DFT results

1. orthorhombic Mo$_4$TaTi (Cmmm, #65): r2SCAN energy above hull 0.0 meV/atom, cohesive energy 6.03 eV/atom, states at Fermi level 0.52 per eV per atom, unenhanced Sommerfeld coefficient 7.44 mJ/(mol K²), density 10.6 g/cm³, formation energy with spin-orbit coupling -0.174 eV/atom
2. trigonal In$_7$ZnMg$_4$ (P$\bar{3}$m1, #164): r2SCAN energy above hull 62 meV/atom, cohesive energy 2.14 eV/atom, states at Fermi level 0.34 per eV per atom, unenhanced Sommerfeld coefficient 9.6 mJ/(mol K²), density 5.76 g/cm³